DFT results

[DFT-PBEsol] Ti6Sc2N (space group Fm-3m, cubic), ε_[001] = -3%, uniaxial: near-Fermi-level density of states (DOS, window half-width ≈ 0.2 eV) = 1.300 states/eV per atom, E(ε) − E(0) = 3.189 meV atom⁻¹, uniaxial stress (+ tensile, − compressive) = -1.893 GPa
[DFT (r2SCAN)] Au4Yb (space group I4/m, tetragonal): Fermi-level density of states g(EF) in the presence of SOC = 1.65 per eV per atom
[r2SCAN+rVV10] K3Os(SO2)(CN)4·H2O (space group P-1): C44 = 13.3 GPa, C55 = 17.3 GPa, C66 = 11.0 GPa, C14 = 2.8 GPa, C15 = -2.8 GPa, C16 = -2.4 GPa
[DFT (r2SCAN)] GaSc2N3 (space group Pnma, orthorhombic): calculated lowest direct bandgap = 1.49 eV
[r2SCAN+rVV10] Na4KI5 (space group Immm, orthorhombic): density of states effective mass for electrons = 0.30 m₀, effective density of states in the conduction band at room temperature = 4e+18 cm⁻³, CB1–CB2 separation = 1.12 eV, hole eff. mass = 2.0 m₀, density-of-states mass md* for holes = 3.0 m₀, effective density of states for holes at room temperature = 1.3e+20 cm⁻³
[r2SCAN+U] MnSiF6 (space group R-3): mass-specific isochoric heat capacity at 298 K = 0.767 J g⁻¹ K⁻¹
[DFT-PBEsol] Cu4NiCo (space group Cm, monoclinic) (remark: without LO-TO splitting): maximum zone-center phonon frequency (no LO-TO splitting) = 282 cm^-1
[DFT (r2SCAN)] Hf3ZrO8 (space group P-43m): volume = 11.0 Å³/atom